1. In₂NAs (Pmn2₁): r²SCAN volume of the unit cell 168.8 Å³, number of atoms in the cell 8
2. PbTiTe₃ (Amm2): MACE-MPA-0 (machine-learned potential) (remark: doubtful: it relaxed to a cell whose proportions differ from the given one's by over 8%) cell volume 353.4 Å³, number of atoms in the cell 10
3. Tl₂In₁₀Sn₃Te₁₉ (C2): r²SCAN+rVV10 unit cell volume 2448 Å³, number of atoms in the cell 68
4. Fe₉AlGa₂ (P3̄m1): r²SCAN+rVV10 unit-cell volume (Z = 1) 143.6 Å³
5. MgTi₂O₄ (Cmcm): r²SCAN volume of the unit cell 273.5 Å³, number of formula units Z 4
6. Sn₂TiS₂Se₄ (P3̄m1): r²SCAN+rVV10 volume of the unit cell (9 atoms) 216.7 Å³, volume per atom 24.08 Å³
7. CsAlTiO4 (Pna21): r²SCAN+rVV10 volume of the conventional unit cell 500.4 Å³, number of formula units Z 4
8. Ti₃Al (Fmmm): LDA cell volume V (16 atoms) 249.5 Å³
9. CsCl-type TiCu: PBEsol unit cell volume 28.12 Å³, number of atoms in the cell 2
10. SnGeSe₂ (Cmc2₁): PET-OMat-S (machine-learned potential) cell volume V 423.4 Å³, number of formula units Z 4
11. Nb6CuPb (Pm-3): PBEsol unit cell volume (Z = 1) 139.3 Å³
12. BeO (P6₃/m): Tersoff (force field) unit-cell volume (Z = 6) 112.4 Å³
13. tetragonal PbTiO3 (P4mm): LAK cell volume 68.86 Å³, number of atoms in the cell 5
14. Sr₃Al₂Ge₄ (C2/m): r²SCAN conventional cell volume (18 atoms) 442.3 Å³, volume per atom 24.57 Å³
15. V₆MoFe (Pm3̄): SCAN+rVV10 cell volume 104.2 Å³, number of atoms in the cell 8
16. Be₂CuInS₄ (I4̄2m): PBEsol unit cell volume 275.9 Å³, number of atoms in the cell 16
17. CsCl-type NdHg: HISS (remark: doubtful: the run may have ended in a false, metastable or unconverged electronic or spin state) volume of the unit cell 62.72 Å³, number of formula units Z 1
18. InGaAl₈As₄Sb₆ (Pm): PET-MAD-S 1.6 (machine-learned potential) cell volume 544.4 Å³, number of formula units Z 1
19. Sc₆As₂PSb₃ (C2/m): HSE12 unit cell volume (24 atoms) 537.1 Å³
20. rocksalt TaC: BLYP conventional cell volume 93.10 Å³, number of atoms in the cell 8
21. Li3Pb (Fm-3m): revPBE+D3(BJ) unit-cell volume 266.2 Å³, number of atoms in the cell 16
22. Ti2NbN3 (Immm): HSE06 cell volume 116.7 Å³, number of formula units Z 2
23. La₂Mg₃Ge₃ (C2/m): r²SCAN unit cell volume (Z = 4) 804.8 Å³, volume per atom 25.15 Å³
24. Ca₃AsIBr₂ (P4/mmm): optB88-vdW conventional cell volume (7 atoms) 216.4 Å³, volume per atom 30.92 Å³